K<sub>2</sub>VO(P<sub>2</sub>O<sub>7</sub>) (#100)
functional: r2SCAN+U and HSE06
remark: signs depend on the cell's orientation
piezoelectric strain tensor component d<sub>15</sub>: 12.1 pC/N
piezoelectric strain tensor component d<sub>31</sub>: -0.6 pC/N
piezoelectric strain tensor component d<sub>33</sub>: 5.7 pC/N